Calculated properties

Q: What does HSE give for RbScGeBr6 in P312, trigonal?
A: The calculated least direct gap is 3.82 eV and the calculated band gap with spin-orbit coupling is 3.72 eV.